Calculated properties

Calculations on Y$_{3}$Mg$_{2}$RuIr$_{2}$Zn (Amm2) with r²SCAN yield a principal component of the electric field gradient at the magnesium site of -0.85 ×10²¹ V/m², a (V$_{xx}$ − V$_{yy}$)/V$_{zz}$ at the Mg site of 0.09, a magnitude of C$_{Q}$(Mg) of 4.10 MHz, a position of the highest-frequency peak in the magnesium NQR spectrum of 1.23 MHz, a principal component of the electric field gradient at the ruthenium site of 4.13 ×10²¹ V/m² and a (V$_{xx}$ − V$_{yy}$)/V$_{zz}$ at the Ru site of 0.52.
Calculations on CoGaSn (C2/m) with r²SCAN yield a principal component of the electric field gradient at the cobalt site of 6.52 ×10²¹ V/m², a (V$_{xx}$ − V$_{yy}$)/V$_{zz}$ at the Co site of 0.30, a magnitude of C$_{Q}$(Co) of 66.2 MHz, a position of the highest-frequency peak in the cobalt NQR spectrum of 14.1 MHz, a principal component of the electric field gradient at the gallium site of -4.77 ×10²¹ V/m² and a (V$_{xx}$ − V$_{yy}$)/V$_{zz}$ at the Ga site of 0.55.
With r²SCAN, we obtain for Pd8Ga2B (C2/m) a principal component of the electric field gradient at the gallium site of 2.67 ×10²¹ V/m², a (V$_{xx}$ − V$_{yy}$)/V$_{zz}$ at the Ga site of 0.88, a magnitude of C$_{Q}$(Ga) of 11.0 MHz, a position of the highest-frequency peak in the gallium NQR spectrum of 6.18 MHz, a principal component of the electric field gradient at the boron site of 1.24 ×10²¹ V/m² and a (V$_{xx}$ − V$_{yy}$)/V$_{zz}$ at the B site of 0.47.
Calculations on Y$_{2}$Cu$_{2}$Zn (P4/mbm) with r²SCAN yield a principal component of the electric field gradient at the zinc site of 3.82 ×10²¹ V/m², a (V$_{xx}$ − V$_{yy}$)/V$_{zz}$ at the Zn site of 0.00, a magnitude of C$_{Q}$(Zn) of 11.3 MHz and a position of the highest-frequency peak in the zinc NQR spectrum of 3.38 MHz.